Formula & Symmetry & Method & Total magnetic moment [μB per formula unit] \\
\hline
RuTlCs$_2$F$_6$ & Fm$\bar{3}$m & r2SCAN & 1.0 \\
AlZn$_2$Zr$_2$ & Cmmm & r2SCAN & 0.00 \\
Cs2SnBi2 & C2/m & r2SCAN+rVV10 & 0.00 \\
NpLi$_8$S$_6$ & R$\bar{3}$ & r2SCAN & 3.0 \\